Simulation summary

At the DFT (r2SCAN) level, TiMn$_3$Co$_4$ intermetallic (space group Im$\bar{3}$m, #229) shows an electronic density of states at the Fermi level N(E$_F$) of 0.48 per eV per atom. At the r²SCAN+rVV10 with HSE06 band edges level, a vertical PtSeTe/PdSe$_2$ heterostructure of monolayers (remark: this method failed a lab check: barrier for holes) shows a valence-band offset (PdSe$_2$ minus PtSeTe) of -1.029 eV. According to DFT (PBEsol), ScCa$_2$IO$_6$ (space group R3, #146) has an elastic stiffness coefficient c$_{33}$ of 132.4 GPa, an elastic stiffness coefficient c$_{44}$ of 61.72 GPa, a Poisson's ratio (Hill) of 0.316, a longitudinal sound velocity v$_l$ (polycrystalline) of 6.787 km s⁻¹, a speed of sound (shear waves, polycrystal) of 3.523 km s⁻¹ and a Debye temperature from elastic constants of 498.4 K. At the hybrid DFT (HSE06) level, rhombohedral GeTe shows a computed minimum direct band gap of 0.96 eV. According to DFT (r2SCAN), LaMg$_4$Cu$_2$ intermetallic (space group P4$_2$/mnm, #136) has a perceptual lightness L* of 89, a redness (a*) of -4, a color parameter b* of 7 and a C*$_{ab}$ of 8. At the DFT (r2SCAN) level, an Y-for-Ca substitution adjacent to the F self-interstitial (Y$_{\mathrm{Ca}}$–F$_{\mathrm{i}}$) in α-CaF$_2$ (remark: the host may rearrange around Y_Ca–F_i(-1); the host may rearrange around Y_Ca–F_i(-2)) shows a (−1/−2) CTL above the VBM of 8.20 eV. At the hybrid DFT (HSE06) level, a Ba$_2$B$_2$O$_5$(001) slab (space group P2$_1$/c, #14) (top layer O, then Ba, from the bulk band edges) shows a surface electron affinity (EA) of -0.23 eV. According to DFT (r2SCAN), CaZnSn intermetallic (space group P6$_3$/mmc, #194) has a computed E$_g$ of 0.00 eV. At the DFT (r2SCAN) level, ordered Sn$_{0.25}$Ge$_{0.75}$ (space group P$\bar{4}$m2, #115) shows a shear modulus of 42.9 GPa, a Young's modulus of elasticity of 104 GPa, a Poisson ratio of 0.21, a density of 5.42 g cm⁻³, an incompressibility K of 60.9 GPa and a universal elastic anisotropy index of 0.31. According to DFT (r2SCAN), silver copper aluminum oxide (AgCuAl$_2$O$_4$) (space group P$\bar{6}$m2, #187) has a n (E ⊥ c) of 2.372 and a n (E ∥ c) of 2.156. At the r²SCAN+rVV10 shifted to the HSE06 gap level, Ra2Ca2P2O (space group I4/mmm) shows an ordinary-ray index of refraction at a wavelength of 589 nm of 2.89 and a refractive index for 589 nm light polarised parallel to the c-axis of 2.86. At the hybrid DFT (HSE06) level, Si 2p3/2 core-level photoemission in BaSi$_7$N$_{10}$ (space group Pc, #7) shows a core-electron binding energy (CEBE) measured from the VB top of 99.32 eV. At the DFT (r2SCAN) level, a dilute Cu solute in Ti3B4 (space group Immm) (remark: it replaces B; with a chemical potential of -1.59 eV for the replaced atom) shows a dissolution energy from the elemental solute of 1.95 eV. At the r²SCAN+rVV10 level, amorphous Zr37La36Hf27 oxynitride with 30% N (remark: a learned potential made the glass; this method failed its lab check; its conductivities tend to be low) shows a thermal conductivity (Allen-Feldman, 100 K) of 0.408 W/mK, a thermal conductivity (Allen-Feldman, 150 K) of 0.547 W/mK, a thermal conductivity (Allen-Feldman, 200 K) of 0.647 W/mK, a thermal conductivity (Allen-Feldman, 250 K) of 0.716 W/mK, a thermal conductivity (Allen-Feldman, 400 K) of 0.822 W/mK and a thermal conductivity (Allen-Feldman, 500 K) of 0.853 W/mK. At the vdW-DF-C09 level, cassiterite (SnO$_2$) (+1.5% biaxial strain in the (100) plane, other dimensions held) shows a strain energy of 7.093 meV/atom and a direction-averaged in-plane stress σ$_{ip}$ (positive for tension) of 5.716 GPa. According to DFT (r2SCAN), the (001) surface of Ta4MoC4 (space group I4/m) (ending in Ta4MoC4 over Ta4MoC4) has a surface formation energy of 2.05 J m-2.